{"compound": "orthorhombic Si₄CGe₃", "space_group": "Amm2, no. 38", "method": "GFN1-xTB (tight binding)", "unit cell volume [Å³]": 315.1, "number of atoms in the cell": 16}
{"compound": "tetragonal PtRh₂Re", "space_group": "P4/mmm, no. 123", "method": "r²SCAN", "unit cell volume [Å³]": 57.28, "number of atoms in the cell": 4, "volume per atom [Å³]": 14.32}
{"compound": "monoclinic Mg₅Si", "space_group": "P2₁/m, no. 11", "method": "r²SCAN", "unit cell volume [Å³]": 533.0, "number of atoms in the cell": 24, "volume per atom [Å³]": 22.21}
{"compound": "WB2", "space_group": "R-3m", "method": "PBEsol", "unit cell volume (hexagonal axes) [Å³]": 85.09, "number of atoms in the cell": 9}
{"compound": "Mg3ScO3N", "space_group": "P4/nmm", "method": "HSE06", "unit cell volume [Å³]": 159.0, "number of formula units Z": 2, "volume per atom [Å³]": 9.940}
{"compound": "orthorhombic AgLa₂N", "space_group": "Cmcm, no. 63", "method": "r²SCAN", "unit cell volume [Å³]": 364.8, "number of atoms in the cell": 16, "volume per atom [Å³]": 22.80}
{"compound": "tetragonal NiNb₄Si", "space_group": "P4/mcc, no. 124", "method": "r2SCAN+rVV10", "unit cell volume (12 atoms) [Å³]": 190.0}
{"compound": "orthorhombic Ta₃CP₂", "space_group": "Amm2, no. 38", "method": "PBEsol", "unit cell volume [Å³]": 371.8, "number of formula units Z": 4}
{"compound": "tetragonal Lu₂MgSiO₆", "space_group": "I4/m, no. 87", "method": "MACE-MPA-0 (machine-learned potential)", "unit cell volume [Å³]": 201.6, "number of atoms in the cell": 20}
{"compound": "La4BiS7", "space_group": "P-4m2", "method": "PBEsol", "unit cell volume (Z = 1) [Å³]": 276.9}
{"compound": "cubic GaCoFeV", "space_group": "F4̄3m, no. 216", "method": "PBEsol", "unit cell volume (16 atoms) [Å³]": 181.7}
{"compound": "tetragonal InGeTe₂", "space_group": "P4/mmm, no. 123", "method": "PBEsol", "unit cell volume (Z = 1) [Å³]": 109.3}
{"compound": "orthorhombic Pb₂SSe", "space_group": "Pmn2₁, no. 31", "method": "LDA", "unit cell volume [Å³]": 214.4, "number of formula units Z": 2}
{"compound": "tetragonal Zn₂BaN₂", "space_group": "I4₁/amd, no. 141", "method": "r2SCANh", "unit cell volume (Z = 4) [Å³]": 365.8}
{"compound": "trigonal NbSTe", "space_group": "P3̄m1, no. 164", "method": "optB88-vdW", "unit cell volume (Z = 2) [Å³]": 143.5}
{"compound": "rhombohedral PtMnF₆", "space_group": "R3̄, no. 148", "method": "r2SCAN+U", "unit cell volume (hexagonal axes, 24 atoms) [Å³]": 317.8, "volume per atom [Å³]": 13.24}